According to r2SCAN+rVV10, Si3H [R-3m] has a formation enthalpy of 0.04 eV per atom.
At the r2SCAN+rVV10 level, CsYSnI6 [P312] shows a hole eff. mass (ab plane) of 3.3 m_0 and a m_h* (∥ c) of 5.2 m_0.
According to r²SCAN, orthorhombic P3Sc4Se [Cmmm] has a first-neighbor distance r(Sc–P) of 2.61 Å and a first-neighbor distance r(Sc–Se) of 2.73 Å.
According to r2SCAN+U, monoclinic FeO10P2Ti2 [P21/c] has a saturation magnetic polarisation J_s of 0.27 T.
At the r2SCAN+U level, monoclinic Bi5Fe2O12 [C2/m] shows a magnetization M of 0.00 μ_B/atom.
At the DD-RSH-CAM level, silicon incorporated on the gallium sublattice in chalcopyrite copper gallium telluride (remark: further charges may be stable) shows a (-1/+1) charge transition level above the VBM of 1.25 eV and a (-1/+1) charge transition level below the CBM of 0.48 eV.
According to r²SCAN, triclinic Li4O4Tc [P-1] has a volume per atom of 9.6 Å3/atom.
At the HSE06 level, Al on La's site next to interstitial O in hexagonal La2O3 [P-3m1] (remark: shallow levels aren't counted) shows a most negative stable charge state of -2 e.
According to r²SCAN, monoclinic Ca2RhSi2 [C2/m] has a Fermi-level density of states of 0.38 per eV per atom.
According to DD-r2SCANH, cobalt incorporated on the indium sublattice in monoclinic indium germanate (1 out of 6) (remark: doubtful: the run may have ended in a false, metastable or unconverged electronic or spin state) has a calculated widest gap in the density of states around E_F of 4.596 eV, a calculated gap between the highest occupied and lowest unoccupied levels of 4.596 eV, a total magnetic moment per cell of 4 Bohr magnetons and a maximum site-projected spin moment of 3.284 Bohr magnetons. Experiment gives undoped In2Ge2O7 (C2/m) a band gap of 4.43 eV.
According to SCAN0, trigonal CoH6KZn [P312] has a calculated direct band gap of 5.336 eV.
At the r2SCAN+rVV10 level, monoclinic AsBa6Pd2 [C2/m] shows a magnetization M of 0.07 μ_B/atom.
At the r2SCAN+rVV10 level, the fcc Pt(111)/rhombohedral BaSnF6(11-20) interface (remark: this method failed a lab check: work of separation) shows a work of separation W_sep of 0.441 J/m^2.
At the r²SCAN level, tetragonal CrFePt14 [P4/mmm] shows a density of states at the Fermi energy including spin-orbit interaction of 1.16 per eV per atom and an atomisation energy per atom including spin-orbit effects of 5.17 eV per atom.
At the PBEsol+DMFT level, MnZn3S2Te2 [R-3m] shows a maximum long-time d-shell magnetic moment in the paramagnetic phase of 4.804 Bohr magnetons and a largest unscreened (instantaneous) d-shell local moment of 4.825 Bohr magnetons.
At the r2SCAN with spin–orbit coupling level, mobile electrons in tetragonal CaO8V2Zr [I-4m2] shows a maximum PF/τ at room temperature of 4.1 ×10¹⁰ W/(m K² s), a maximum PF/τ at 600 K of 11 ×10¹⁰ W/(m K² s) and a maximum PF/τ at 900 K of 19 ×10¹⁰ W/(m K² s).
According to r²SCAN, CaCuAg [P21/c] has a main component V_zz of the EFG tensor at Ca of -1.35 ×10²¹ V/m², a Ca-site field-gradient asymmetry parameter of 0.53, an unsigned quadrupole coupling constant (QCC) of Ca of 1.33 MHz, a highest Ca NQR frequency of 0.277 MHz, a main component V_zz of the EFG tensor at Cu of 3.65 ×10²¹ V/m² and a Cu-site field-gradient asymmetry parameter of 0.83.
At the r²SCAN level, HfGeO4 [I41/a] shows a self-trapped hole (STH) binding energy of 0.50 eV and a depth of the in-gap state of the self-trapped hole of 1.58 eV.
At the r²SCAN level, hexagonal GaNi [P6/mmm] shows a G of 81.9 GPa, a Young's modulus of 207 GPa, a Poisson ratio of 0.26, a calculated density of 7.69 g/cm^3, an inverse volume compressibility of 147 GPa and a universal elastic anisotropy index of 0.20.
At the r2SCAN+rVV10 level, monoclinic GdP2Se6Tl [P21] shows an unsigned on-site spin magnetic moment (Gd, w/ SOC) of 7.00 Bohr magnetons and a net spin moment with SOC of 6.98 μB per formula unit.
According to r2SCAN+rVV10, P6422 TaSi2(0001) on Cmcm CrB(111) has a work of separation W_sep of 4.41 J/m^2, a closest atomic contact across the interface of 2.01 Å and a Φ(TaSi2) − Φ(CrB) of -0.834 eV.
At the r²SCAN level, orthorhombic As3Sc2Y [Immm] shows a real part of the dielectric function at 633 nm of 8.8 and an ε″(633 nm) of 13.
According to r2SCAN+rVV10, a (011)-oriented orthorhombic BiCs2RbTe3 surface [Pnma] (remark: perhaps lowered by a distortion) has a specific surface energy of 0.20 J/m^2.
At the HSE06 level, triclinic AlFe3InSi3 [P-1] shows a lattice parameter a of 4.566 Å, a unit-cell parameter b of 6.413 Å, a lattice parameter c of 7.622 Å, a calculated density of 6.494 g/cm^3, a nearest-neighbor distance averaged over all atoms of 2.303 Å and a distance from iron to the closest atom in its first coordination shell of 2.212 Å.
At the r²SCAN level, a (112)-oriented tetragonal Ga3Mo2Ta7 surface [P42/mmc] shows a specific surface energy of 2.25 J/m^2.
At the r2SCAN+rVV10 with HSE06 band edges level, nickel incorporated on the magnesium sublattice in tetragonal Cd4MgS5 [I-4] shows an emission linewidth at room temperature for electron capture by the +1 charge state of 0.33 eV.
According to r2SCAN+rVV10, C16H17ClO2Sn [Cc] has a 2p orbital population per C atom (occupied states) of 2.9, a centroid of the occupied C 2p PDOS (E_VBM = 0) of -3.73 eV, a 2p orbital population per O atom (occupied states) of 4.7, a centroid of the occupied O 2p PDOS (E_VBM = 0) of -3.35 eV, a 3p orbital population per Cl atom (occupied states) of 5.1 and a centroid of the occupied Cl 3p PDOS (E_VBM = 0) of -2.20 eV.
At the r²SCAN level, tetragonal Al2Cu4MgZn [P4/mmm] shows a reflectance at a wavelength of 450 nm of 66 %, a reflectance at a wavelength of 550 nm of 62 %, a reflectance at a wavelength of 633 nm of 59 % and a reflectance at a wavelength of 650 nm of 58 %.
At the r2SCAN+rVV10 level, CdZnSe2 [Pnma] shows an average Cd Bader charge of 0.85 e, an average Zn Bader charge of 0.83 e and an average Se Bader charge of -0.84 e.
According to r²SCAN, Cr7Ge [P4/nmm] has a max. atomic moment of 2.77 Bohr magnetons, a saturation magnetic polarisation J_s of 0.22 T and an absolute DOS spin polarization at E_F of 95 %.
At the r²SCAN level, hexagonal ClF2Na [P63/mmc] shows a formation enthalpy of -1.74 eV per atom.
At the r2SCAN+rVV10 level, orthorhombic Br2DyS2Y [Pmm2] shows a m_h* along b of 0.24 m_0, a hole effective mass along a of 1.0 m_0 and a m_h* (∥ c) of 18 m_0.